{"compound": "TaNi12In3", "space_group": "P4/mmm, tetragonal", "method": "r2SCAN meta-GGA", "DOS(EF) [per eV per atom]": 0.54}
{"compound": "TiSbS2", "space_group": "C2/c, monoclinic", "method": "r2SCAN meta-GGA", "DOS(EF) [per eV per atom]": 0.51}
{"compound": "LiY2AlO", "space_group": "P4/mmm, tetragonal", "method": "r2SCAN meta-GGA", "DOS(EF) [per eV per atom]": 0.16}
{"compound": "LaYRhPd", "space_group": "Amm2", "method": "r2SCAN meta-GGA", "DOS(EF) [per eV per atom]": 0.60}
{"compound": "Ag5BiSe5", "space_group": "C2/m, monoclinic", "method": "r2SCAN meta-GGA", "DOS(EF) [per eV per atom]": 0.37}
{"compound": "Rb3LiU2Se6", "space_group": "C2/m", "method": "r2SCAN+rVV10", "DOS(EF) [per eV per atom]": 0.20}
{"compound": "La2Ir3PdSn4", "space_group": "P-4m2, tetragonal", "method": "r2SCAN meta-GGA", "DOS(EF) [per eV per atom]": 0.64}
{"compound": "Sc3ZrFe", "space_group": "Pnma, orthorhombic", "method": "r2SCAN meta-GGA", "DOS(EF) [per eV per atom]": 0.75}